tetragonal BaLaZn2 in P4/mmm by DFT-r2SCAN → energy of formation -0.25 eV/atom
NbZr3CN3 in Pmm2 by MS1 → energy of formation -1.42 eV/atom
orthorhombic Ca2NiPt2 in Immm by DFT-r2SCAN → energy of formation -0.78 eV/atom
La3PtAg in C2/m by DFT-r2SCAN → energy of formation -0.60 eV/atom
trigonal RbK2Br3 in P-3m1 by DFT-HSE06 → energy of formation -1.93 eV/atom
tetragonal FrRb3H4 in I4/mmm by r²SCAN+rVV10 → energy of formation -0.25 eV/atom
tetragonal ordered In0.8Ga0.2Br in I4/m by r²SCAN+rVV10 → energy of formation -0.63 eV/atom
monoclinic Mo6FeNi3N2 in P21 by DFT-r2SCAN → energy of formation -0.23 eV/atom
Pt3PdNi4 in Pmm2 by DFT-r2SCAN → energy of formation -0.04 eV/atom
ScCuAg in I4mm by DFT (LDA) → energy of formation -0.28 eV/atom
Zr6In2N in Fm-3m by DFT-r2SCAN → energy of formation -0.64 eV/atom
rhombohedral PbZnIn2O6 in R3 by DFT-r2SCAN → energy of formation -1.51 eV/atom
tetragonal InSn3Te4 in P4/mmm by DFT-r2SCAN → energy of formation -0.29 eV/atom
tetragonal ordered Fe2Sb0.75As0.25 in I4mm by DFT-HSE06 → energy of formation -0.01 eV/atom
trigonal K3AgCu2Cl8 in P-3m1 by r²SCAN+rVV10 → energy of formation -1.37 eV/atom
monoclinic CsCuAs in C2/m by DFT (LDA) → energy of formation -0.28 eV/atom
cubic NaY3Se4 in Pm-3m by DFT-r2SCAN → energy of formation -2.00 eV/atom
cubic SrHfO3 in Pm-3m, Pmmm initial structure by SevenNet-0 (machine-learned potential) → energy of formation -3.40 eV/atom; vs observed: SrHfO3 (monoclinic): formation enthalpy -1827 kJ/mol
KSn(C2O4)F in P21/c by r²SCAN+rVV10 → energy of formation -1.68 eV/atom
LiInS2 in Pna21 by DFT-PBE → energy of formation -0.95 eV/atom
Ti2IrAl in F-43m by DFT-r2SCAN → energy of formation -0.78 eV/atom
orthorhombic Sr2Pd3O5 in Cmmm by DFT-HSE06 → energy of formation -1.42 eV/atom
monoclinic TiAs2O7 in P21/c by DFT-r2SCAN → energy of formation -1.90 eV/atom
AuAg2In in I-4m2 by optB88-vdW → energy of formation -0.09 eV/atom